DFT results

Compound, Symmetry, Case, Functional, Remark, Result
InAlPAs, "P3m1, #156", "+4.5% shear, axes [1-100] and [0001]", GGA-PBEsol, doubtful, static dielectric constant 12.8
ordered Cd0.75Zn0.25Se, "P-43m, #215", native cadmium interstitial (Cd_i), r2SCAN+rVV10 with HSE06 band edges, further charges may be stable, transition level above valence band (+2/0) 1.60 eV; transition level below conduction band (+2/0) 0.10 eV